DFT results

Al2CS (space group I-42d, No. 122) | r²SCAN (remark: signs depend on the cell's orientation) | second harmonic generation (SHG) coefficient d14: -8.86 pm/V
S4Sb2Sr (space group Cc, No. 9) | r²SCAN+rVV10 | energy separation between the two highest valence bands: 0.09 eV
Bi4Pd2Pt (space group R-3m, No. 166) | r²SCAN | single-crystal elastic constant C11: 117 GPa | single-crystal elastic constant C12: 87.7 GPa | single-crystal elastic constant C13: 77.7 GPa | single-crystal elastic constant C33: 128 GPa | single-crystal elastic constant C44: 23.9 GPa | single-crystal elastic constant C14: -4.6 GPa
Sr2PtGaN (space group P21/m) | r²SCAN | compression modulus: 51 GPa
ordered Hf0.5Ti0.5S2 (space group C2/m, No. 12) | r²SCAN+rVV10 | bulk modulus of elasticity: 31.2 GPa
I41md NbP(001) on I4/mmm Pt2Si(101) | r²SCAN+rVV10 | shortest nearest-neighbour distance across the interface: 2.71 Å
glassy Sr20Ti20O60, substitutional As impurity at the Ti site (As_Ti) | HSE (remark: this method failed its lab check; a learned potential made the glass) | SD of the (+1/0) level above EV over sites: 0.23 eV | SD of the (0/-1) level above EV over sites: 0.24 eV | SD of the (+1/-1) level above EV over sites: 0.15 eV
HfTi (space group Cmcm) | r²SCAN (remark: metallic, and in good metals electrons carry most of the heat) | K/G: 1.81 | longitudinal speed of sound: 4.47 km/s | shear-wave speed cs: 2.52 km/s | average sound velocity: 2.81 km/s | Debye temperature: 309 K | κL,min: 0.72 W/m·K
La2Au12Al7 (space group P-6) | r²SCAN | lanthanum 5d occupation number per atom: 2.2 | occupied La 5d band center relative to the Fermi level: -2.87 eV | lanthanum 4f occupation number per atom: 0.2 | occupied La 4f band center relative to the Fermi level: -2.34 eV | gold 5d occupation number per atom: 9.6 | occupied Au 5d band center relative to the Fermi level: -5.33 eV
NpO8RbV2 (space group C2/m, No. 12) | r²SCAN shifted to the HSE06 gap | absorption threshold for vertical transitions at α = 1 μm⁻¹: 3.17 eV | theoretical absorption onset relative to the band gap: 0.35 eV | absorption threshold for vertical transitions at α = 10 μm⁻¹: 3.51 eV | direct optical absorption coefficient α at λ = 589 nm: 0.00 per μm | ideal solar cell efficiency η (thickness L = 0.5 μm, direct absorption): 3.5 %
CrGe2La6S14 (space group P1, No. 1) | r²SCAN | barycentre of the filled part of the Ge 4s band referenced to the valence band edge Ev: -11.34 eV | germanium 4p occupation number per atom: 2.1 | sulfur 3p occupation number per atom: 4.6 | barycentre of the filled part of the S 3p band referenced to the valence band edge Ev: -3.50 eV
CrGaMg2N4 (space group Pmn2_1, No. 31) | r²SCAN+SOC | spin part of the magnetisation: 0.12 T
CaCuO2 (space group Cmmm, No. 65), (1 1 1)-oriented surface, terminated by half a plane of O, with O and CaCu beneath | r²SCAN | height of occupied surface states above the valence-band maximum (VBM): 0.36 eV | direction-averaged surface stress (tensile positive): 1.1 N/m
C34H20F4O2 (space group P-1, No. 2), at a pressure of 4.5 GPa | PBEsol+D3(BJ) (remark: doubtful) | directionally averaged hole effective mass (harmonic mean): 1.593 m_0
film of crystalline Ti3TaC4 on a-ZrO2 | r²SCAN (remark: a learned potential made the glass) | work function of the separated electrode: 3.812 eV | work of adhesion Wad for rigid separation: 1.788 J/m2
B3H11LiN (space group Cc, No. 9), n-type carriers | HSE06+SOC | maximum PF/τ at 300 K: 11 ×10¹⁰ W/(m K² s) | maximum PF/τ at 600 K: 25 ×10¹⁰ W/(m K² s) | maximum PF/τ at 900 K: 32 ×10¹⁰ W/(m K² s)
CdSn0.35Ge0.65As2 (space group I-42d, No. 122), disordered solid solution | r²SCAN+rVV10 | formation energy from the elements: -0.14 eV per atom
AuNbRb2S4 (space group Fddd, No. 70) | HSE | theoretical band gap: 2.35 eV
RuNi5Cu4 (space group P4/mmm) | PET-OMat-S (machine-learned potential) | C44: 120.1 GPa | ν_VRH: 0.316 | polycrystalline P-wave velocity: 5.569 km/s | transverse sound velocity vt of the polycrystalline aggregate: 2.890 km/s | Debye temperature from elastic wave velocities: 427.2 K
AgCuIn2S4 (space group I-4, No. 82), neutral S vacancy (V_S), in the sulfur-rich limit | r²SCAN | defect formation energy without geometry optimisation: 3.25 eV | Δμ_tot: 0.0 Bohr magnetons
zinc-blende BeSe (space group F-43m, No. 216), holes in the valence band | HSE06+SOC | Seebeck coefficient α for a doping density of 1e+18/cm³ at 300 K: 483 uV/K | Seebeck coefficient α for a doping density of 1e+19/cm³ at 300 K: 288 uV/K | Seebeck coefficient α for a doping density of 1e+20/cm³ at 300 K: 121 uV/K | Seebeck coefficient α for a doping density of 1e+21/cm³ at 300 K: 40 uV/K
Ti5VMn4 (space group P4/mmm) | r²SCAN | L* value: 73 | a*: 2 | CIE 1976 b* coordinate: 1 | CIELAB chroma C*: 2
Fm-3m ScS(100) on Pm-3n Nb3Pt(100) | r²SCAN+rVV10 | ideal work of separation: 2.27 J/m2 | shortest nearest-neighbour distance across the interface: 2.66 Å | work function difference (ScS minus Nb3Pt): -1.65 eV
BiNbTi5Zr (space group Amm2, No. 38) | r²SCAN | theoretical band gap: 0.00 eV
monolayer ZrS2 stacked on monolayer ZrSe2 | r²SCAN+rVV10 with HSE06 band edges | conduction band offset of ZrS2 with respect to ZrSe2: -0.0848 eV
Se3SrZr (space group Pnma, No. 62) | a search for surface states (r²SCAN+rVV10) | theoretical extent of unoccupied surface states into the band gap: 0.00 eV | theoretical intrusion of filled surface bands into the bulk gap: 0.00 eV | theoretical combined extension of occupied and unoccupied surface states into the gap: 0.00 eV
Br4OW (space group I4, No. 79) | r²SCAN+rVV10 and r²SCAN | dominant Raman mode frequency: 238 cm⁻¹ | percent area of the most intense Raman band: 22 | Raman efficiency of the strongest peak: 5800 ×10⁻⁹ per cm per sr | total Raman scattering efficiency S: 26000 ×10⁻⁹ per cm per sr | average electronic permittivity εel: 6.06
L10 PtV | vdW-DF2 | lowest q = 0 optical phonon frequency ν_opt (minus sign if imaginary): 138.7 cm⁻¹
Rb2S2SeSn2 (space group C2/m, No. 12) | r²SCAN+rVV10 | first-neighbor distance r(Sn–S): 2.62 Å | first-neighbor distance r(Sn–Se): 2.67 Å | first-neighbor distance r(Rb–S): 3.31 Å
hexagonal CW, +1.5% biaxial strain in (11-20), no Poisson relaxation | MS-PBEl | theoretical band gap: 0.00 eV [measured: unstrained CW (P-6m2): band gap 0 eV (a metal, no gap)]
PbS4Tl2Zr (space group C2/c, No. 15) | r²SCAN+rVV10 | highest phonon frequency ω_max: 319 cm⁻¹ | centroid of the phonon DOS: 140 cm⁻¹ | Debye temperature from the mean phonon frequency: 268 K | maximum phonon gap width Δω_max: 0 cm⁻¹ | phonon zero-point energy EZP: 26.0 meV atom⁻¹ | specific heat at constant volume at 298 K: 0.227 J g⁻¹ K⁻¹
sulvanite Cu3S4V, (1 1 1)-oriented surface, terminated by 3 Cu, with S beneath, from the bulk band edges | r²SCAN | CBM depth below vacuum: 4.77 eV